Simulation summary

When NiIrO$_{4}$ (space group I4$_{1}$md, tetragonal) is calculated with r²SCAN, the largest atom-resolved magnetic moment is 1.07 μ_B, the saturation magnetic polarisation J$_{s}$ is 0.20 T, the magnitude of the spin polarisation P at the Fermi energy is 19 % and the energy by which FM order is favored over the best competing order is 15 meV per magnetic atom.
We ran r2SCAN+U on Rb$_{2}$FeF$_{5}$ (space group Pnma, orthorhombic) and found that its vibrational free energy at 50 K is 40 meV atom⁻¹, its vibrational free energy at 100 K is 36 meV atom⁻¹, its vibrational free energy at 200 K is 18 meV atom⁻¹, its vibrational free energy at 298 K is -10 meV atom⁻¹, its vibrational free energy at 600 K is -136 meV atom⁻¹ and its vibrational free energy at 1000 K is -361 meV atom⁻¹.
When epidote (Ca$_{2}$FeAl$_{2}$Si$_{3}$O$_{12}$(OH)) is calculated with HSE, the maximum absolute local magnetic moment on Fe (atomic-sphere integration) is 3.98 μ_B and the maximum absolute local magnetic moment on O (atomic-sphere integration) is 0.11 μ_B.
When Rb$_{2}$TlAsF$_{6}$ (space group R3, rhombohedral) is calculated with r2SCAN shifted to the HSE06 gap with spin–orbit coupling, the index of refraction at 589 nm for light polarized perpendicular to the c-axis is 1.67 and the n (E ∥ c, λ = 589 nm) is 1.63.
When Mg$_{2}$(BO$_{3}$)(OH) (space group Pna2$_{1}$, orthorhombic) is calculated with r2SCAN+rVV10, the net magnetization is 0.0 Bohr magnetons per atom.
When MgPtSbO$_{6}$ (space group P$\bar{3}$1c, trigonal) is calculated with r²SCAN, the K$_{0}$ is 136 GPa.
When PtAu$_{2}$ (space group Cmcm, orthorhombic) is calculated with r2SCAN+rVV10, the formation energy per atom is 0.1 eV atom⁻¹.
When La$_{2}$O (space group P4/mmm, tetragonal) is calculated with r²SCAN, the resistivity ρ at 300 K is 58 micro-ohm cm.
We ran r2SCAN with spin–orbit coupling on Li$_{3}$RhF$_{6}$ (space group R$\bar{3}$, rhombohedral) and found that its SOC-corrected r2SCAN band gap is 2.68 eV.
We ran HSE06 with spin–orbit coupling on InAs0.3125Sb0.6875/In0.4375Al0.5625Sb on AlSb(110) and found that its conduction band lineup (In$_{0.4375}$Al$_{0.5625}$Sb measured from InAs$_{0.3125}$Sb$_{0.6875}$) is 0.819 eV and its calculated energy gap of In$_{0.4375}$Al$_{0.5625}$Sb is 1.020 eV.
When the CuAl (11$\bar{2}$)/tetragonal ZrO$_{2}$ (100) interface is calculated with r2SCAN+rVV10, the closest atomic contact across the interface is 1.83 Å and the interfacial dipole energy is 1.88 eV.
We ran r2SCAN shifted to the HSE06 gap on PrBi$_{2}$O$_{4}$Br (space group P4/mmm, tetragonal) (remark: 4f levels left out) and found that its calculated absorption edge offset above E$_{g}$ is 0.92 eV, its direct absorption onset at α = 10 μm⁻¹ is 4.10 eV, its 589 nm absorption coefficient due to k-conserving transitions is 0.00 per μm and its theoretical maximum power conversion efficiency of a 0.5 μm thick solar cell from direct absorption is 3.2 %.